Within r2SCAN+U, Na2NiO3 [Fddd] is found to have a mean Bader basin volume (Na) of 7.2 Å³, a mean Bader basin volume (Ni) of 7.3 Å³ and a mean Bader basin volume (O) of 12.5 Å³.

glassy Si₁₇Se₈₃ (at.%) was studied in r2SCAN+rVV10 (remark: a learned potential made the glass), where its electronic dielectric constant equals 5.74 and its static dielectric constant equals 7.03.